DFT results

Compound & Space group & Method & Volume of the unit cell (Z = 4) [Å³] & Volume per atom [Å³] \\
\hline
Al7Cu17Sc6 & Fm-3m & r²SCAN & 1718 & 14.32 \\